PET-OMat-S (machine-learned potential) predicts that LiPd (P-6m2) has a unit-cell volume of 28.28 Å³ and a number of formula units Z of 1. r2SCAN gives YMgNi10 (Pmmm) a unit-cell volume of 154.2 Å³, a number of atoms in the cell of 12 and a volume per atom of 12.85 Å³. HSE06 gives Ti4CoIrAl4 (P-1) (remark: doubtful: the cells may be in different spin or electronic states, so their differences needn't come from the stated change) a unit-cell volume (Z = 1) of 151.1 Å³. r2SCAN gives ZnO (zinc oxide) a unit-cell volume (Z = 2) of 47.24 Å³.